Simulation summary

DFT (r2SCAN) predicts that K₂NaBF₆ (No. 225) has a volume of the unit cell (40 atoms) of 472.8 Å³.